* Fm-3m Al(110) covered by Fd-3m La2Hf2O7(110): r2SCAN+rVV10 (remark: an idealized interface; this method failed its lab check) inverse interface capacitance with relaxed ions 2.5 m²/F, added equivalent oxide thickness with relaxed ions 0.9 Å
* Fm-3m TiC(100) covered by I4_1/amd HfSiO4(110): r2SCAN+rVV10 (remark: an idealized interface; this method failed its lab check) inverse interface capacitance with relaxed ions 1.1 m²/F, added equivalent oxide thickness with relaxed ions 0.4 Å
* Im-3m Nb(100) covered by R-3m YOF(0001): r2SCAN+rVV10 (remark: an idealized interface; this method failed its lab check) inverse interface capacitance with relaxed ions -0.4 m²/F, added equivalent oxide thickness with relaxed ions -0.1 Å